First-principles data

According to DFT-r2SCAN, Sc2Ni4Al3 (space group Cmce) has an ε2 at 3 eV excluding the intraband (Drude) term of 11 and an ε2 at 5 eV excluding the intraband (Drude) term of 6.7.